Calculated properties

Q: What does r2SCAN+rVV10 give for trigonal MgIn4S7 in P-3m1?
A: The volume of the unit cell is 260.2 Å³, the number of formula units Z is 1 and the volume per atom is 21.68 Å³.

Q: What does GGA-PBEsol give for rock-salt KF?
A: The volume of the unit cell (Z = 4) is 148.2 Å³.

Task: estimate the GGA-PBEsol result for orthorhombic MgScNi in Cmcm.
Answer: volume of the unit cell (12 atoms) 219.1 Å³

Task: estimate the PET-OMAD-S (machine-learned potential) result for α-PbF2 in Pnma.
Answer: volume of the unit cell (12 atoms) 189.2 Å³

Task: estimate the r²SCAN result for alpha-WC.
Answer: volume of the unit cell (2 atoms) 20.82 Å³

Q: What does GGA-PBE give for HfZrO4 in P-4m2?
A: The volume of the unit cell (6 atoms) is 68.32 Å³.

Task: estimate the r²SCAN result for monoclinic Hf4N3 in C2/m.
Answer: volume of the unit cell 184.9 Å³ and number of atoms in the cell 14

Task: estimate the SevenNet-l3i5+D3(BJ) (machine-learned potential) result for monoclinic ZrO2 in P2_1/c.
Answer: volume of the unit cell 143.5 Å³ and number of formula units Z 4

Q: What does r²SCAN give for monoclinic Ga2SbB2P5 in Cm?
A: The volume of the unit cell is 387.4 Å³, the number of atoms in the cell is 20 and the volume per atom is 19.37 Å³.

Q: What does HSEsol give for LiSrSF in P4/nmm?
A: The volume of the unit cell (8 atoms) is 135.6 Å³.

Task: estimate the r2SCAN+rVV10 result for rhombohedral Cs3Ra2SbBr4 in R-3m.
Answer: volume of the unit cell (hexagonal axes, 30 atoms) 1393 Å³

Q: What does SevenNet-0 (machine-learned potential) give for rhombohedral Cu2Ti3CrS8 in R-3m?
A: The volume of the unit cell (hexagonal axes, 42 atoms) is 749.1 Å³.